Simulation summary

We ran DFT (r2SCAN) on MoCrB2 (Amm2) and found that its energy above the ground-state hull is 34 meV per atom, its energy of cohesion is 5.82 eV/atom, its DOS(E_F) is 0.68 per eV per atom, its γ_bare is 6.40 mJ/(mol K²) and its mass density is 7.41 g/cm^3.
When Cu3O5Sr2 (Cmmm, no. 65) (ε_biax = -1% in the (010) plane) is calculated with PBEsol+DMFT, the γ_el is 10.01 mJ/(mol K²).
We ran PBEsol+DMFT on GaRu4Sc2Zn (P4/mmm, no. 123) and found that its γ_el is 27.744 mJ/(mol K²).
We ran r2SCAN+rVV10 on Cs4CuAgAs2 (C2/m) and found that its molar heat capacity at constant volume at 50 K is 130.4 J/(mol K), its molar heat capacity at constant volume at 100 K is 171.2 J/(mol K), its molar heat capacity at constant volume at 200 K is 191.2 J/(mol K), its molar heat capacity at constant volume at 298 K is 195.2 J/(mol K), its molar heat capacity at constant volume at 600 K is 198.4 J/(mol K) and its molar heat capacity at constant volume at 1000 K is 199.2 J/(mol K).
We ran DFT (r2SCAN) on CaPd2Ag3 (P6/mmm) and found that its energy above the ground-state hull is 49 meV per atom, its energy of cohesion is 3.46 eV/atom, its DOS(E_F) is 0.28 per eV per atom, its γ_bare is 3.96 mJ/(mol K²) and its mass density is 8.20 g/cm^3.
When In2Mg7 (P-31m, no. 162) is calculated with DFT (r2SCAN), the energy above the ground-state hull is 49 meV per atom, the energy of cohesion is 1.91 eV/atom, the DOS(E_F) is 0.33 per eV per atom, the γ_bare is 7.11 mJ/(mol K²) and the mass density is 3.23 g/cm^3.
We ran PET-OMAD-S (machine-learned potential) on AlB2 (P6/mmm, no. 191) and found that its average linear CTE at 300 K is 12.07 ppm/°C, its mode-averaged Grüneisen parameter at T = 300 K is 2.075, its heat capacity at 300 K under constant pressure is 48.96 J/(mol K) and its entropy at 298.15 K is 36.39 J/(mol K). Experiment gives it a heat capacity of 43.64 J/(mol K) (AlB2 type) and a standard entropy of 34.73 J/(mol K) (298.15 K).
We ran r2SCAN+rVV10 on Ba6GaSb2 (P-62m) and found that its energy above the ground-state hull is 23 meV per atom, its energy of cohesion is 3.29 eV/atom, its DOS(E_F) is 0.62 per eV per atom, its γ_bare is 13.14 mJ/(mol K²), its mass density is 5.05 g/cm^3 and its E_form (SOC) is -0.845 eV/atom.
When Cu10Sn3 with Sb on 2 of 6 Sn sites is calculated with DFT (r2SCAN), the volume change relative to the constituent elements is -9.47 %, the formation energy is 0.0422 eV/atom and the reaction energy for formation from competing phases is 0.058 eV/atom.
We ran DFT (r2SCAN) on MoMnNi6 (P4/mmm) and found that its energy above the ground-state hull is 36 meV per atom, its energy of cohesion is 4.69 eV/atom, its DOS(E_F) is 0.36 per eV per atom, its γ_bare is 6.88 mJ/(mol K²) and its mass density is 9.15 g/cm^3.
We ran DFT (r2SCAN) on SrRhIr (Imma) and found that its energy above the ground-state hull is 16 meV per atom, its energy of cohesion is 5.10 eV/atom, its DOS(E_F) is 0.93 per eV per atom, its γ_bare is 6.54 mJ/(mol K²), its mass density is 11.16 g/cm^3 and its E_form (SOC) is -0.318 eV/atom.
We ran DFT (r2SCAN) on AgCs2F6Na (Fm-3m, no. 225) and found that its molar heat capacity at constant volume at 50 K is 73 J/(mol K), its molar heat capacity at constant volume at 100 K is 147 J/(mol K), its molar heat capacity at constant volume at 200 K is 208 J/(mol K), its molar heat capacity at constant volume at 298 K is 228 J/(mol K), its molar heat capacity at constant volume at 600 K is 244 J/(mol K) and its molar heat capacity at constant volume at 1000 K is 247 J/(mol K).
When ordered VW0.5Mo0.5 (F-43m, no. 216) is calculated with DFT (r2SCAN), the energy above the ground-state hull is 18 meV per atom, the energy of cohesion is 5.83 eV/atom, the DOS(E_F) is 0.89 per eV per atom, the γ_bare is 4.20 mJ/(mol K²), the mass density is 10.95 g/cm^3 and the E_form (SOC) is -0.086 eV/atom.
When Cu5Ga7Mg (Imm2, no. 44) is calculated with DFT (r2SCAN), the energy above the ground-state hull is 62 meV per atom, the energy of cohesion is 3.24 eV/atom, the DOS(E_F) is 0.25 per eV per atom, the γ_bare is 7.7 mJ/(mol K²) and the mass density is 7.29 g/cm^3.
When amorphous In20Ge10As6Se64 is calculated with r2SCAN+rVV10 (remark: a learned potential made the glass), the vibrational entropy at 300 K is 4.98 k_B per atom and the zero-point energy is 25.5 meV per atom.
When AsHf6MnP (P-6, no. 174) is calculated with PBEsol+DMFT, the γ_el is 32.679 mJ/(mol K²).